Computed values

r2SCAN run on Al2RuSc3 in P4/mmm finished: Sc–Ru nearest-neighbor distance = 2.77 Å, Sc–Al nearest-neighbor distance = 2.92 Å
r2SCAN+U+rVV10 shifted to the HSE06 gap run on CrCsI3 in Pbcn finished: refractive index n (λ → ∞) = 2.00, high-frequency dielectric constant = 4.02, RI at 589 nm = 2.14, double refraction at long wavelengths = 0.023, refractive-index anisotropy at 589 nm = 0.122, threshold energy for direct absorption of 1 per micrometer = 2.35 eV
r2SCAN+rVV10 run on AlScMgO4 in P21/m finished: E_form = -3.4 eV/atom
PBEsol run on AuZrF6 in Fm-3m finished: D(E) averaged from about 0.2 eV below to about 0.2 eV above E_F = 0.721 states/eV per atom
r2SCAN run on CuAg4La5 (101) surface in P4/mmm, film thickness 10.8 Å finished: mean nearest-neighbor separation = 3.096 Å, slab thickness between the outermost nuclei = 10.22 Å, shortest interatomic distance = 2.890 Å
r2SCAN run on monoclinic ZrO2 in P21/c, Nb on Zr's site next to interstitial F (remark: Nb_Zr–F_i can rearrange into a lower defect; the host may rearrange around F_i(0); F_i can rearrange into a lower defect) finished: binding energy of the complex (> 0 is attractive) for (Nb(Zr)–F(i))^• from Nb(Zr)^• + F(i)^× = 0.02 eV
r2SCAN run on Al6Ni6Hf in Immm finished: cell volume per atom = 13 A^3/atom
r2SCAN run on In6Ni3Ce in Pmmn finished: Ni–In nearest-neighbor distance = 2.55 Å, Ce–In nearest-neighbor distance = 3.32 Å
r2SCAN run on tetragonal perovskite RuSrO3 in I4/mcm, Sr 3d core level, reference: strontium, in space group 225 finished: BE relative to E_F = 132.66 eV, binding energy shift ΔE_B = -1.54 eV, initial-state CLS = -2.70 eV, core-level shift due to final-state effects = 1.16 eV
r2SCAN+rVV10 with HSE06 band edges run on cubic GaSb (110)/cubic Y3Al5O12 (110) interface finished: valence band offset ΔE_v (positive if lower in the substrate) = 3.99 eV, conduction band offset ΔE_c (positive if lower in the substrate) = -1.64 eV
r2SCAN+D3(BJ)-ATM run on C6H11NO2 in P-1, under uniaxial strain of +1.5% in the [010] direction (remark: doubtful: a label or description may not fit the structure that was computed) finished: effective mass of electrons = 2.38 m_0
r2SCAN+rVV10 run on Ag(111) on Ta3N5(011) (pseudobrookite structure) (remark: this method failed its lab check) finished: work of separation (WoS) = 0.97 J/m^2, W_adh (upper limit 2 × metal surface energy) = 0.97 J/m^2, equilibrium contact angle = 103 °
r2SCAN run on ZrNi2As in P63/mmc finished: E_form = -0.7 eV/atom
r2SCAN run on Os4NdB4 in P42/n finished: reflectivity (450 nm) = 47 %, reflectivity (550 nm) = 49 %, reflectivity (633 nm) = 48 %, reflectivity (650 nm) = 48 %
r2SCAN+rVV10 run on C8H12CdN10O2 in Cc finished: hull distance = 193 meV/atom, atomisation energy per atom = 4.55 eV/atom, crystal density = 1.97 g/cm^3
r2SCAN run on Al2Sr2Ge2P in C2/m finished: C46 = -10.9 GPa